YSiTe (Pnma) was studied in r2SCAN meta-GGA, where its volume of the unit cell equals 304.6 Å³ and its number of formula units Z equals 4.

α-titanium (P63/mmc) was studied in r2SCAN meta-GGA, where its unit cell volume equals 34.52 Å³ and its number of atoms in the cell equals 2.

PrNi5 (P6/mmm) was studied in r2SCAN meta-GGA, where its cell volume (Z = 1) equals 83.16 Å³.

PbCdTe2 (R-3m) was studied in r²SCAN+rVV10, where its volume of the unit cell (hexagonal axes) equals 369.1 Å³ and its number of atoms in the cell equals 12.

Within GGA-PBEsol, ordered Ta0.75Nb0.25C (Pm-3m) is found to have a unit cell volume of 87.79 Å³ and a number of atoms in the cell of 8.

strontium orthogermanate (P21/m) was studied in rigid-ion Morse (force field), where its unit cell volume (Z = 2) equals 235.0 Å³.

Within r²SCAN+rVV10, Ba5Sb2O2 (P4/mmm) is found to have a cell volume of 298.1 Å³ and a number of atoms in the cell of 9.

Within r²SCAN+rVV10, Y2GaP3 (Imm2) is found to have a unit cell volume of 3430 Å³, a number of atoms in the cell of 156 and a volume per atom of 21.99 Å³.

rock-salt gallium(III) phosphide (Fm-3m) was studied in HSE06 hybrid DFT, where its unit cell volume (Z = 4) equals 133.7 Å³.

Ru3PtNi2 (Pmma) was studied in PET-OMat-S (machine-learned potential), where its conventional cell volume equals 158.1 Å³, its number of atoms in the cell equals 12 and its volume per atom equals 13.17 Å³.

Within r²SCAN+D3(BJ), C7H3ClN2O2 (P-1) is found to have a cell volume of 365.3 Å³ and a number of atoms in the cell of 30.

Within r2SCAN meta-GGA, CdHgSe2 (R3m) is found to have a unit cell volume (hexagonal axes) of 351.9 Å³ and a number of formula units Z of 3.